DFT results

## monoclinic La₆PSb₅ in C2/m
r²SCAN+SOC results
density of electronic states g(E) within roughly 0.4 eV on either side of the Fermi level: 0.140 states/eV per atom

## rhombohedral Mg₃Al₂S₆ in R3, on the lattice of Mg3Al2Se6
HSE06 hybrid DFT results
computed smallest direct gap: 3.485 eV
G_H: 21.84 GPa
polycrystalline Young's modulus (Hill): 51.93 GPa
C11: 59.34 GPa
C12: 14.61 GPa
C13: 10.13 GPa

## Mn8Sn2B3 in Pmmn
r2SCAN meta-GGA results
smallest boron–boron separation d_min: 1.84 Å
d_NN(Mn–B): 2.17 Å
d_NN(Mn–Sn): 2.77 Å

## monoclinic SbO(PO₄) in C2/c, (221̄) face
r2SCAN meta-GGA results
remark: may be polar
surface energy γ: 1.31 J/m²

## cubic V₃Si(110)/monoclinic MoTe₂(001)
r²SCAN+rVV10 results
ideal work of separation (W_sep): 2.14 J/m²
shortest interfacial contact distance: 2.62 Å
junction contact potential: -0.858 eV

## rhombohedral Cu₃Rh₃S₈ in R3̄m
r2SCAN meta-GGA results
shear modulus: 29.4 GPa
Young's modulus of elasticity: 81.0 GPa
Poisson ratio: 0.38
ρ_calc: 5.34 g/cm³
bulk modulus (K): 112 GPa
A^U: 0.09

## orthorhombic La₃AlO₆ in Cmc2₁, O-site Cl (Cl_O), site 4a at 0 0.45 0.69
r²SCAN with HSE06 band edges results
remark: further charges may be stable
(+/−) defect level above the top of the valence band: 4.91 eV
(+/−) defect level below the bottom of the conduction band: 0.89 eV

## triclinic C₁₀H₁₂CdN₄O₄ in P1̄
r²SCAN+rVV10 results
d_NN(N–H): 1.05 Å
d_NN(C–H): 1.08 Å
d_NN(C–O): 1.26 Å
d_NN(C–N): 1.33 Å
smallest carbon–carbon separation d_min: 1.39 Å
d_NN(Cd–O): 2.28 Å

## antiperovskite Mn3NiN in Pm-3m
r2SCAN meta-GGA results
largest on-site spin moment (sphere-integrated): 3.08 μ_B

## Ir3Co5 in I4/mmm, neutral Co-on-Ir antisite (next to 8 Co and 4 Ir), 32-atom cell, Ir-rich
r2SCAN meta-GGA results
E_form: -0.42 eV

## pyrite-type gold diantimonide, wavelength: 633, thickness: 10
r²SCAN, for the best-conducting or the mean polarisation results
remark: above a zero of ε1 at 1.00 eV that is too damped to count
lowest plasmon resonance energy (max-conductivity or avg. polarization): 15.06 eV

## orthorhombic PbS₂O₃ in Pbca
r²SCAN+rVV10 results
hydrostatic pressure coefficient of the energy gap: 16.7 meV/GPa
computed dE_g/d ln V: -0.71 eV
computed derivative of the smallest direct gap with respect to ln V: -0.39 eV
bulk modulus (K): 42.6 GPa

## orthorhombic BaLaCuS₃ in Pnma
r²SCAN+rVV10 results
La quadrupolar coupling magnitude: 20.9 MHz
highest ν_NQR(La): 4.00 MHz
principal component of the electric field gradient at the copper site: -0.96 ×10²¹ V/m²
(V_xx − V_yy)/V_zz at the Cu site: 0.41
Cu quadrupolar coupling magnitude: 5.10 MHz
highest ν_NQR(Cu): 2.62 MHz

## InGa2AlP4 in I-4, Sn substituting for Al, 1 in 5
vdW-DF-C09 results
remark: doubtful: it includes the strain energy of another functional's geometry
substitutional energy: 2.19 eV

## SrCaAu4In2 in R-3m
r2SCAN meta-GGA results
electronic DOS at the Fermi energy: 0.40 per eV per atom

## monoclinic Bi₂Sb₄SeTe₈ in Cm, sheet, 1 layer
HSE06+D3 results
cleavage energy E_cl: 0.26 J/m²

## Cs2ReBr2Cl4 in I4/mmm
r²SCAN+rVV10 results
principal component of the electric field gradient at the cesium site: 1.26 ×10²¹ V/m²
(V_xx − V_yy)/V_zz at the Cs site: 0.00
Cs quadrupolar coupling magnitude: 0.105 MHz
highest ν_NQR(Cs): 0.022 MHz
principal component of the electric field gradient at the rhenium site: 6.51 ×10²¹ V/m²
(V_xx − V_yy)/V_zz at the Re site: 0.00

## orthorhombic Nb₂Pd₃Pt₃ in Pmmm, 1 + 1 superlattice
HSE06 hybrid DFT results
density of electronic states g(E) within roughly 0.4 eV on either side of the Fermi level: 0.341 states/eV per atom

## NbTiMo2 in Imm2
PET-OMAD-S (machine-learned potential) results
G_H: 57.54 GPa
polycrystalline Young's modulus (Hill): 156.2 GPa
Poisson's ratio (Voigt–Reuss–Hill average): 0.358
longitudinal sound speed in the polycrystalline material: 5.465 km s⁻¹
speed of sound (shear waves, polycrystal): 2.572 km s⁻¹
elastic Debye temperature θ_D: 342.9 K

## Zr2N in P-3m1
rev-vdW-DF2 results
density of electronic states g(E) within roughly 0.2 eV on either side of the Fermi level: 1.018 states/eV per atom
mean magnitude of the group velocity on the Fermi surface: 2.553 10⁵ m/s
ΔE relative to P42/mnm: 49.64 meV/atom

## InGaSe₂, sheet, two layers, parallel, Se over Ga
rev-vdW-DF2 results
interlayer binding energy E_b of the two sheets: 0.243 J/m²

## ZnS (zinc monosulfide), Mgᵢ migration, zinc-blende, charge state +2
HSE06 hybrid DFT results
remark: this method missed its lab check
migration energy E_m for 3D transport: 0.95 eV

## cubic HfNbRu₂ in Fm3̄m
r2SCAN meta-GGA results
Re(ε) at 633 nm: 13
absorptive part ε_2 of the complex permittivity for 633 nm light: 23

## cubic Mg₃Si₆P₈ in P4₃32, H interstitial defect (Hᵢ), in the growth that favours it most
r²SCAN with HSE06 band edges results
formation energy in the +1 charge state with the Fermi level at the valence band maximum: -0.19 eV
formation energy in the 0 charge state with the Fermi level at the valence band maximum: 2.34 eV
formation energy in the -1 charge state with the Fermi level at the valence band maximum: 3.48 eV

## monoclinic Ba₂SnIr₃O₁₂ in C2
r2SCAN meta-GGA results
electron effective mass m*: 2.90 mₑ

## Pna21 ZnSiN2(010) on C2221 Y3TaO7(010)
r²SCAN+rVV10 results
ideal work of separation (W_sep): 1.56 J/m²
shortest interfacial contact distance: 1.64 Å
interface dipole: 0.60 eV

## C14H18CuMo4N10O13 in P-1
r²SCAN+rVV10 shifted to the HSE06 gap results
absorption threshold for vertical transitions at α = 1 μm⁻¹: 3.95 eV
computed absorption onset energy minus bandgap: 0.84 eV
absorption threshold for vertical transitions at α = 10 μm⁻¹: 4.58 eV
direct contribution to the absorption coefficient at 589 nm: 0.00 per μm
ideal solar conversion efficiency of a 0.5 micron thick PV cell without phonon-assisted absorption: 0.8 %

## K3Mn2O8 in R-3m
r²SCAN+U results
remark: the magnetic order is undecided
magnetic moment: 0.08 Bohr magnetons per atom

## triclinic C₁₂H₁₃N₃S in P1̄
r²SCAN+rVV10 results
B/G: 3.18
compressional wave velocity: 3.51 km s⁻¹
speed of sound (transverse waves): 1.65 km s⁻¹
average speed of sound: 1.86 km s⁻¹
Debye temperature T_D: 262 K
κ_ph,min: 0.85 W/m-K

## hexagonal Mn₃Ge in P6₃/mmc
r2SCAN meta-GGA results
average Bader volume per Mn atom: 12.4 Å^3
average Bader volume per Ge atom: 17.6 Å^3

## monoclinic Cs₄Pu₃Si₄O₁₇ in C2/m
r2SCAN meta-GGA results
E_form: -2.93 eV/atom

## tetragonal ScZrPdZn in P4mm
r2SCAN meta-GGA results
C11: 146 GPa
C12: 97.6 GPa
C13: 90.1 GPa
C33: 152 GPa
C44: 45.0 GPa
C66: 58.8 GPa